When Ni5Si2P3 (space group Pbca) is calculated with r²SCAN, the unscreened plasma energy of free electrons is 2.54 eV, the least unscreened plasma energy over polarisations is 1.71 eV, the lowest plasmon is 20.81 eV, the sunlight absorbed by an opaque piece is 44 %, the daylight through a 10 nm film is 24 % and the width of hyperbolic range is 0.00 eV.

We ran r²SCAN on NaLi3FeH6 (space group R-3m) and found that its volume is 9 Å³ per atom.

When Fm-3m manganese(II) oxide (100) grown on Fm-3m calcium sulfide (100) is calculated with r²SCAN+rVV10, the work of separation is 0.79 J/m², the shortest distance across is 2.47 Å and the interface dipole is -0.06 eV.

We ran r²SCAN on red lead (space group Pbam) and found that its highest polar longitudinal frequency is 518 cm-1.

When electron transport in K2La2Ti3O10 (space group I4/mmm) is calculated with r²SCAN + SOC, the Seebeck coefficient at 600 K (doping 1e+18 per cm³) is -531 μV/K, the Seebeck coefficient at 600 K (doping 1e+19 per cm³) is -333 μV/K, the Seebeck coefficient at 600 K (doping 1e+20 per cm³) is -138 μV/K and the Seebeck coefficient at 600 K (doping 1e+21 per cm³) is -55 μV/K.

When Ca2SeF2 (space group I4/mmm) is calculated with DFT-LDA, the hole mass (harmonic mean over directions) is 0.677 m_e, the shear modulus (Hill average) is 34.64 GPa, the Young's modulus (Hill average) is 89.67 GPa, the elastic constant C11 is 156.6 GPa and the elastic constant C12 is 27.56 GPa.

When C3H9AlCl3P (space group P21/m) is calculated with r²SCAN+rVV10, the mean phonon frequency (Al) is 364 cm-1, the mean phonon frequency (C) is 673 cm-1, the mean phonon frequency (P) is 419 cm-1, the mean phonon frequency (H) is 1589 cm-1 and the mean phonon frequency (Cl) is 155 cm-1.

When KMgNpCl6 (space group P-31c) is calculated with r²SCAN+rVV10, the nearest neighbours (Mg–Cl) is 2.51 Å, the nearest neighbours (Np–Cl) is 2.75 Å and the nearest neighbours (K–Cl) is 3.08 Å.